DFT results

## monoclinic Ge<sub>2</sub>Se<sub>3</sub>Sn<sub>4</sub>Te<sub>3</sub> in P2/m
PET-MAD-S 1.6 (machine-learned potential) results
volume of the conventional unit cell: 336.5 Å³
number of atoms in the cell: 12

## rhombohedral AgAuLaMg in R3m
WC results
volume of the conventional unit cell (hexagonal axes): 273.9 Å³
number of atoms in the cell: 12
volume per atom: 22.83 Å³

## orthorhombic CoIr<sub>3</sub>Ni<sub>3</sub>Ru<sub>5</sub> in Imm2
PET-OMat-S (machine-learned potential) results
volume of the conventional unit cell: 313.3 Å³
number of atoms in the cell: 24

## Be4ZrTi in Immm
SOGGA results
volume of the conventional unit cell: 146.7 Å³
number of atoms in the cell: 12
volume per atom: 12.23 Å³